DFT results

Formula  Symmetry  System  Theory  Filled surface states above valence top [eV]  Tensile surface stress averaged over directions [N/m]
monoclinic BaZrGeO<sub>5</sub>  C2/c  (130) surface plane, terminated by 2 O over O  r²SCAN  1.03  1.2